DFT results

hexagonal BaVSe3 by r2SCAN -> plasma frequency 1.65 eV, rms Fermi velocity 2.24 ×10⁵ m/s, resistivity times mean free path 46.9 ×10⁻¹⁶ Ω m², lowest plasma frequency 1.64 eV, highest plasma frequency 1.69 eV, resistivity times mean free path along best axis 37.4 ×10⁻¹⁶ Ω m²
orthorhombic Sc2Ir5B4 (Fmmm, No. 69) by r2SCAN -> mean interband ε2 from 800 to 2500 nm 19
Ga in place of Si at the interface of ZrSi2(010) on Si(001), 1.69×10¹⁴ per cm² by r2SCAN (remark: a lone dopant may differ; an idealized interface; this method failed its lab check) -> electron barrier 0.28 eV, hole barrier 0.50 eV
hcp Cd (P6_3/mmc, No. 194), -1.5% uniaxial strain along [11-20] by HSE06 -> calculated band gap 0.00 eV; vs measured: unstrained Cd (P63/mmc): band gap = 0 eV (a metal, no gap)
triclinic MoSe6ICl6 (P-1, No. 2) by HSE06 -> calculated least direct gap 0.91 eV
HfZr3C2N2 (Pmmm) by HSE12 -> calculated band gap 0.00 eV
monolayer MoSi2N4 on Sn(101) by r²SCAN+rVV10 with HSE06 band edges (remark: this method failed a lab check: a barrier's change between two contacts, against spectra) -> electron barrier 0.454 eV, hole barrier 1.92 eV
monoclinic LiRuCl6 (C2/m, No. 12) by r²SCAN+rVV10 -> hole density of states mass 3.1 m_e, effective density of valence states at 300 K 1.3e+20 per cm³, distance to the next valence band of its spin 0.05 eV